Simulation summary

| compound | theory | valence band step from MgO to C [eV] | conduction band step from MgO to C [eV] |
|---|---|---|---|
| C (111) [Fd-3m]/MgO (100) [Fm-3m] heterojunction | r²SCAN+rVV10 with HSE06 band edges | 2.06 | 0.67 |